First-principles data

NiP4O11 (No. 14); HSE06 hybrid DFT; ε∞ 2.44; refractive index 1.56; birefringence 0.033; sub-bandgap reflectance 0.048; electronic polarizability αe 16.1 Å³ per formula unit
LaCoNiGa5 (No. 12); r2SCAN meta-GGA; ρ 7.472 g/cm³; mean nearest-neighbour (NN) spacing 2.439 Å; lattice parameter a 7.957 Å; length of lattice vector b 9.748 Å; length of lattice vector c 7.959 Å; β angle of the conventional unit cell 119.4 °
C10H12CdN10O12 (No. 2); r²SCAN+rVV10; Cd 4d PDOS per atom integrated over occupied states 10; cadmium 4d band centre (filled states only, valence band top at zero) -6.39 eV; C 2p PDOS per atom integrated over occupied states 2.2; carbon 2p band centre (filled states only, valence band top at zero) -5.64 eV; O 2p PDOS per atom integrated over occupied states 4.7; oxygen 2p band centre (filled states only, valence band top at zero) -3.39 eV
Ti2Fe2Ru2GaAl (No. 115); r2SCAN meta-GGA; net magnetic moment μ 0.00 Bohr magnetons per atom